Computed values

Formula & Space group & Case & Theory & Remark & Result & observed \\
\hline
orthorhombic FeCoNi$_2$B$_2$ & Fmm2 & - & DFT-PBE & - & formation energy -0.24 eV per atom & - \\
triclinic CsAs$_4$O$_6$F & P1 & - & rev-vdW-DF2 & - & formation energy -1.48 eV per atom & - \\
rhombohedral Mg$_2$Ni$_3$FeO$_8$ & R3m & - & DFT (r2SCAN) & - & density 4.90 g/cm³; energy above competing phases 19 meV/atom; cohesive energy 4.92 eV/atom & - \\
KBr2Cl & C2/m & - & r²SCAN, of the electrons alone, at long wavelengths & - & birefringence 1.406; refractive index 2.077 & - \\
monoclinic Th$_3$C$_{16}$ & C2 & spin polarization neglected & r²SCAN+rVV10 & - & formation energy -0.12 eV per atom & - \\
cubic Li$_9$NS$_3$ & Pm-3m & - & DFT (r2SCAN) & - & density 1.74 g/cm³; energy above competing phases 6 meV/atom; cohesive energy 3.32 eV/atom & - \\
orthorhombic Tl$_4$Cu$_3$F$_{12}$ & Immm & - & DFT (r2SCAN) & - & density 6.98 g/cm³; cohesive energy 3.46 eV/atom & - \\
cubic Y$_4$PS$_3$ & Pm-3m & - & PET-OMAD-S (machine-learned potential) & - & volume 20.7 Å³ per atom & - \\
Ge: germanium with 3 O added, structure 7c01a7 & - & - & PBEsol & - & energy from the start -0.35 eV & - \\
trigonal Eu$_2$PF$_2$ & P-3m1 & - & DFT (r2SCAN) & the magnetic order is undecided & largest atomic moment 6.45 μB; magnetisation 1.53 T; size of the spin polarisation at Fermi level 100 %; lead of parallel spins over the best other order 0.0 meV per magnetic atom & - \\
orthorhombic tin(IV) selenide (SnSe$_2$) & Pnnm & - & DFT-PBE & - & magnetic moment 0.00 μB per atom & - \\
monoclinic rubidium triiodide (RbI$_3$) & C2/m & - & rev-vdW-DF2 & - & magnetic moment 0.00 μB per atom & - \\
tetragonal ZnBe$_2$N$_2$ & I-4m2 & - & DFT (r2SCAN) & - & density 4.22 g/cm³; energy above competing phases 16 meV/atom; cohesive energy 4.54 eV/atom & - \\
tetragonal Re$_2$Al$_3$Ge & P4mm & - & DFT (r2SCAN) & - & magnetic moment 0.12 μB per atom & - \\
monoclinic niobium dioxide fluoride (NbO$_2$F) & P2$_1$ & - & r²SCAN+rVV10 & - & density 4.14 g/cm³; cohesive energy 6.42 eV/atom & NbO2F (cubic, Pm-3m): density 4 g/cm³ (298 K) \\
monoclinic Rb$_2$KYF$_6$ & P2$_1$/c & - & DFT (r2SCAN) & - & density 3.47 g/cm³; energy above competing phases 5 meV/atom; cohesive energy 4.75 eV/atom & - \\